Calculated properties

When lanthanum rhenium oxide (La2ReO5) (I4/m, No. 87) is calculated with r²SCAN, the calculated Eg^dir is 1.32 eV and the calculated band-gap energy (incl. SOC) is 1.16 eV.

We ran DFT-LDA on the (110) face of potassium thallium chloride (KTlCl2) (Fm-3m, No. 225) (8.0 Å thin film) and found that its E_vac − E_VBM is 5.93 eV.

We ran r²SCAN on the La-Pd-Ag compound La3PdAg3 (Imm2, No. 44) and found that its Fermi-level DOS projected onto La 5d orbitals (per eV per La atom) is 1.34, its Fermi-level DOS projected onto La 4f orbitals (per eV per La atom) is 0.12, its Fermi-level DOS projected onto Pd 4d orbitals (per eV per Pd atom) is 0.11 and its Fermi-level DOS projected onto Ag 4d orbitals (per eV per Ag atom) is 0.050.

When a tetragonal Ti3Ge (110)/tetragonal PdHg (101) junction is calculated with r2SCAN+rVV10, the work of separation W_sep is 2.66 J/m2, the smallest cross-interface atomic separation is 2.49 angstrom and the Φ(Ti3Ge) − Φ(PdHg) is -1.01 eV.

When francium sodium indium bromide (Fr2NaInBr6) (Fm-3m, No. 225) is calculated with r2SCAN+rVV10, the bulk modulus B0 is 22 GPa.

When Li2BaAsP (I4mm) is calculated with r²SCAN, the mh* (ab plane) is 0.63 m_e and the effective mass of holes in the c direction is 0.39 m_e.

When the V3B2/gallium nitride (000-1) interface is calculated with r²SCAN, the interfacial energy γ is 2.02 J/m2.

We ran r²SCAN on sodium calcium silicide (NaCaSi2) (Cmcm, No. 63) and found that its bulk modulus B0 is 35 GPa.

We ran HSE on TiNbGe (Pmm2) and found that its near-Fermi-level density of states (DOS, window half-width ≈ 0.2 eV) is 0.415 states/eV per atom.

When a face-centered cubic palladium (110)/pyrochlore-type lanthanum zirconate (110) junction is calculated with r2SCAN+rVV10 (remark: this method failed a lab check: work of separation), the work of separation W_sep is 1.17 J/m2.

We ran r²SCAN on calcium manganese platinum phosphide (Ca2MnPt7P3) (I-4m2, No. 119) and found that its worst-axis ρ0λ is 115 ×10⁻¹⁶ Ω m² and its current spin polarization is 27 %.

When hexagonal Ti5Si3 is calculated with vdW-DF3-opt2, the Ti spin moment is 0.00 Bohr magnetons.